First-principles data

Formula, Symmetry, Functional, Result
rocksalt TiC, -, PBE, volume of the conventional unit cell 81.38 Å³; number of formula units Z 4
TaPd2, No. 139, r²SCAN, volume of the conventional unit cell (6 atoms) 94.74 Å³
LaPt5, No. 191, PET-OMat-S (machine-learned potential), volume of the conventional unit cell 113.8 Å³; number of atoms in the cell 6; volume per atom 18.97 Å³
Hf3Nb2C5, No. 139, PET-MAD-S 1.6 (machine-learned potential), volume of the conventional unit cell 237.8 Å³; number of formula units Z 2; volume per atom 11.89 Å³
Na3Si17, No. 227, r²SCAN+D3, volume of the conventional unit cell (160 atoms) 3142 Å³; volume per atom 19.64 Å³
PdIn, No. 62, PET-MAD-S 1.6 (machine-learned potential), volume of the conventional unit cell (Z = 4) 145.8 Å³
B2SbP, No. 115, PET-MAD-S 1.6 (machine-learned potential), volume of the conventional unit cell (4 atoms) 58.34 Å³
AgMnAsO4, Pnma, r²SCAN+U+rVV10, volume of the conventional unit cell (Z = 4) 348.3 Å³; volume per atom 12.44 Å³